MACE-MPA-0 (machine-learned potential) gives rhombohedral Ge7Sb (R3m) (remark: doubtful: the cell and its end members may not have kept one structure) an alloy formation energy referenced to the R-3m phases of antimony and germanium of 28.66 meV atom⁻¹.